Simulation summary

Calculations on YScCr2O8 [F222] with r2SCAN+U yield an electrons per atom (filled shells, O 2p) of 4.8 and a band centre from the valence band top (filled shells, O 2p) of -4.14 eV.
Calculations on a two-dimensional (2D) nanosheet of InGaSe2 (bilayer, 180° twist, Se above a hollow site) with HSE06+D3(BJ) yield a theoretical band gap of 1.88 eV.
With DFT (r2SCAN), we obtain for In in place of Si at the interface of Al(001) on Si(001) (1.69×10¹⁴ per cm²) (remark: another sort of site lies lower; a lone dopant may differ; an idealized interface; this method failed its lab check) a shift of the electron barrier (doped less clean) of -0.02 eV.
Calculations on B20 MnSi [P213] with N12 yield a density of states within about 0.4 eV of the Fermi level of 0.787 states/eV per atom, a spin polarisation near the Fermi level of -23.19 % and a largest spin moment on one atom of 0.926 μB. Measurements on it find an ordered moment of 0.4 μB (B20, for Mn, approximate, low-temperature helical phase).
Calculations on CaTiBi3 [Pbcm] with r2SCAN+rVV10 yield an electrons per atom (filled shells, Ti 3d) of 2.9, a band centre from the Fermi level (filled shells, Ti 3d) of -1.47 eV, an electrons per atom (filled shells, Bi 6s) of 1.8, a band centre from the Fermi level (filled shells, Bi 6s) of -10.76 eV, an electrons per atom (filled shells, Bi 6p) of 3.7 and a band centre from the Fermi level (filled shells, Bi 6p) of -2.35 eV.
Calculations on Ni5Zn2Sb [I4/mmm] with DFT (r2SCAN) yield an interband ε2 (0.5 eV) of 59, an interband ε2 (0.75 eV) of 44, an interband ε2 (1 eV) of 35, an interband ε2 (1.25 eV) of 37, an interband ε2 (1.5 eV) of 29 and an interband ε2 (2 eV) of 15.
With DFT (r2SCAN), we obtain for K4Ac3BiO8 [R-3m] an electron density of states mass of 3.8 m_e, an effective density of conduction states at 300 K of 1.8e+20 per cm³, a distance to the next conduction band of 0.45 eV, a hole mass of 2.3 m_e, a hole density of states mass of 8.8 m_e and an effective density of valence states at 300 K of 6.6e+20 per cm³.
Calculations on lithium cuprate [Immm] (600 K) with DFT (r2SCAN) yield a lattice thermal conductivity of 11 W/(m K), an isotopically pure lattice thermal conductivity of 11 W/(m K), a lattice thermal conductivity in 100 nm grains of 8.0 W/(m K), a lattice thermal diffusivity of 2.8 mm²/s, an isochoric heat capacity of 3.94 MJ/(m³ K) and a heat capacity weighted anharmonic linewidth percent of frequency of 3.6.
With DFT (r2SCAN), we obtain for CuHgCdInTe4 [I-4] an energy above competing phases of 7 meV/atom.
Calculations on NaInAs [C2/m] with r2SCAN+rVV10 yield an electron density of states mass of 0.34 m_e, an effective density of conduction states at 300 K of 4.9e+18 per cm³, a distance to the next conduction band of 0.48 eV, a hole mass of 0.50 m_e, a hole density of states mass of 1.3 m_e and an effective density of valence states at 300 K of 3.6e+19 per cm³.
Calculations on ZrPt6Cd [P4/mmm] with DFT (r2SCAN) yield a colour CIELAB (L*) of 83, a colour CIELAB (a*) of 0.00, a colour CIELAB (b*) of -4 and a colour CIELAB (C*) of 4.
Calculations on LaHBrI [R3m] (at a pressure of 2 GPa) with r2SCAN+D3(BJ) yield a lowest optical phonon at the zone centre (negative if imaginary) of 87.91 cm⁻¹.
Calculations on KCeHgCl6 [P-31c] with r2SCAN+rVV10 yield a mean Bader charge (K) of 0.87 e, a mean Bader charge (Ce) of 2.09 e, a mean Bader charge (Hg) of 0.97 e and a mean Bader charge (Cl) of -0.66 e.
Calculations on H_O in HZO [P21] (Wyck. 2a, frac. coords. 0.43 0.14 0.37) with r2SCAN with HSE06 band edges (remark: further charges may be stable) yield a unpaired electrons (charge +1) of 0.00, a unpaired electrons (charge 0) of 1 and a unpaired electrons (charge -1) of 0.00.
Calculations on electrons in the conduction band of Hg2Ge2As3P [C2] with r2SCAN+SOC (remark: The undoped crystal's own electrons and holes change the coefficient by 10 μV/K or more up to 10¹⁸ per cm³ at 300 K, up to 10¹⁹ at 600 K and up to 10¹⁹ at 900 K, and the second set's often at heavier doping and lower temperature too. Those values hang on the gap, and on giving electrons and holes the same relaxation time. r2SCAN usually makes a gap too narrow. HSE06 gives these bands a gap of 0.04 eV) yield a Seebeck coefficient at 600 K (doping 1e+18 per cm³) of -49 μV/K, a Seebeck coefficient at 600 K (doping 1e+19 per cm³) of -83 μV/K and a Seebeck coefficient at 600 K (doping 1e+20 per cm³) of -102 μV/K.
Calculations on Y3GaAl3P7 [R3m] (on the lattice of In3GaAl3P7) with GW (G0W0@PBEsol) yield a theoretical smallest direct gap of 1.723 eV.